{"compound": "rock-salt BaO", "space_group": "Fm-3m", "system": "Va_{Ba}[0], Ba-rich", "method": "r2SCAN", "unrelaxed formation energy [eV]": 8.27}
{"compound": "triclinic CaO8Si3Zn", "space_group": "P-1", "system": "Va_{Si}[0], Wyckoff 2i, x = 0.37, y = 0.72, z = 0.22, silicon-rich growth", "method": "r2SCAN", "unrelaxed formation energy [eV]": 15.94, "change of net moment [μB]": 2}
{"compound": "orthorhombic GeLa5Sn2", "space_group": "Pbam", "system": "Va_{Ge}[0], Ge-rich", "method": "r2SCAN", "unrelaxed formation energy [eV]": 2.68}
{"compound": "trigonal MgO8Zn7", "space_group": "P3m1", "system": "Va_{Mg}[0], Mg-rich", "method": "r2SCAN", "unrelaxed formation energy [eV]": 9.25}